According to r2SCAN+U, rhombohedral CrAlO3 (space group R-3, No. 148) has a root-mean-square displacement of aluminum along the c axis at 298 K of 0.056 Å, an rms displacement of Al perpendicular to c at 298 K of 0.054 Å, a root-mean-square displacement of chromium along the c axis at 298 K of 0.050 Å, an rms displacement of Cr perpendicular to c at 298 K of 0.050 Å, a root-mean-square displacement of oxygen along the c axis at 298 K of 0.062 Å and an rms displacement of O perpendicular to c at 298 K of 0.058 Å.
At the MACE-MPA-0+D3(BJ) (machine-learned potential) level, monoclinic Ag2YLaTe4 (space group P21, No. 4) shows a ΔE_f of -0.9 eV per atom.
At the r2SCAN with HSE06 band edges level, a missing Li atom in triclinic WLi4O5 (space group P-1, No. 2) (1f site at (0.5, 0, 0.5)) shows a spectral width of the emission at room temperature (e⁻ capture, initial q = 0) of 0.80 eV.
According to r2SCAN, Ca4AgAu3 (space group Pmm2) has a modulus of rigidity (G) of 19.0 GPa, a Young's modulus E of 50.4 GPa, a Poisson ratio of 0.33, a volumetric mass density of 6.98 g/cc, an inverse volume compressibility of 48.2 GPa and an elastic anisotropy (universal index) of 0.46.
At the r2SCAN level, tetragonal Pd2Sr3BaO4F4 (space group P4mm, No. 99) shows an average QTAIM atomic volume of Ba of 22.4 Å^3, an average QTAIM atomic volume of Sr of 16.0 Å^3, an average QTAIM atomic volume of Pd of 19.0 Å^3, an average QTAIM atomic volume of O of 12.4 Å^3 and an average QTAIM atomic volume of F of 14.8 Å^3.
At the LDA level, trigonal Al2VTi3C2 (space group P-3m1, No. 164) shows an electronic DOS in a window of about ±0.4 eV centered on the Fermi energy of 0.465 states/eV per atom.
According to r2SCAN with HSE06 band edges, Tb at the Ca position in triclinic CaGe2O5 (growth conditions most conducive to defect formation) (remark: further charges may be stable) has a formation energy at the VBM for charge state +1 of -2.93 eV and a formation energy at the VBM for charge state 0 of 1.65 eV.
At the r2SCAN level, beta-YAl3 (space group R-3m) (remark: metallic, and in good metals electrons carry most of the heat) shows an electronic contribution to the thermal conductivity at room temperature (Wiedemann–Franz law) of 38 W/m-K, a Pugh's ratio B/G of 1.39, a speed of longitudinal sound waves of 6.41 km/s, a sound velocity v_T (shear mode) of 3.89 km/s, an average sound velocity of 4.29 km/s, a T_Debye of 476 K and a κ_ph,min of 1.1 W/m-K.
According to r2SCAN, trigonal PtRb2C6N6 (space group P-31m, No. 162) has a ΔE_f of 0.0 eV per atom.
According to r2SCAN+rVV10, rhombohedral Zr4GaS8 (space group R-3m, No. 166) has a Zr–S nearest-neighbor distance of 2.56 Å and a Ga–S nearest-neighbor distance of 2.72 Å.
At the r2SCAN+rVV10 with HSE06 band edges level, C2/c Lu2SiO5(10-1) on P-4m2 InGaSb2(001) [zincblende (100)] shows a ΔE_v (Lu2SiO5 relative to InGaSb2) of -4.40 eV and a ΔE_c (Lu2SiO5 relative to InGaSb2) of 2.01 eV.
At the r2SCAN level, orthorhombic YNa2KSi6O15 (space group Imma, No. 74) (temperature: 300 K) shows a median group velocity v_g of the heat carriers of 3.0 km/s.
According to r2SCAN, the tetragonal Th5Nd (110) surface (space group P4/mmm, No. 123) has a γ_surf of 1.1 J/m2.
At the r2SCAN level, the B2 BePd (111) surface (top layer Be, then Pd) shows an electron work function of 4.6 eV.
According to r2SCAN+rVV10 shifted to the HSE06 gap, orthorhombic CdH2SBr2 (space group Cmc21, No. 36) has a refractive index in the long-wavelength limit of 1.94, a high-frequency dielectric constant of 3.75, an optical constant n at 589 nm of 1.99, an optical birefringence (λ → ∞) of 0.087, a birefringence at a wavelength of 589 nm of 0.094 and a constringence of 25.
At the linear response in LDA level, hexagonal Ti6Si2B (space group P-62m, No. 189) shows a maximum Stoner product Iχ_0 of 0.59.